* GeBiAlOx glass (Ge:Bi:Al = 69:24:7): r2SCAN+rVV10 (remark: a learned potential made the glass) density 5.221 g/cm³, Young's modulus 54.744 GPa, mean coordination of the cations 4.469, mean bond length 1.925 Å, formation energy -1.749 eV/atom
* Hf4GaO8 in F-43m, no. 216, biaxial ε∥ = -1%, (001) plane: r2SCAN density 7.819 g/cm³, mean distance to the nearest neighbour 2.132 Å, shortest distance from O to its first shell of neighbours 2.107 Å, longest distance from O to its first shell of neighbours 2.332 Å, strain normal to the (001) plane 1.328 %
* Ga5Ge2Bi in R-3m, no. 166: r2SCAN density 5.73 g/cm³, energy above competing phases 48 meV/atom
* SrAg4Bi2 in R-3m: r2SCAN (remark: elastically unstable) density 9.00 g/cm³